First-principles data

* Zr4C2BiSb (P-6m2): r²SCAN absorption cross section per unit volume of a small sphere in water from 400 to 700 nm 17 μm²/μm³, absorption cross section per unit volume of a small sphere in water from 700 to 1350 nm 5.6 μm²/μm³
* NbAg5 (P4/mmm): DFT-LDA average volume per atom 16.2 Å^3/atom